* tetragonal TiIrPdGa (I-4m2): r2SCAN N(EF) with SOC 0.15 per eV per atom
* In4GaP5 (I-4): MACE-MPA-0 (machine-learned potential) lowest zone-centre optic mode frequency (negative when imaginary) 75.11 cm^-1
* orthorhombic Ca2Pt4Ge3 (Cmce): r2SCAN ε″ (interband, 3 eV) 9.8, ε″ (interband, 5 eV) 7.2
* 10H-ZnS, N substituting for S (N_S), 2b site (1/3, 2/3, 0.88), under the growth conditions most favorable for the defect: r2SCAN with HSE06 band edges (remark: further charges may be stable) formation energy for EF in the middle of the band gap 1.52 eV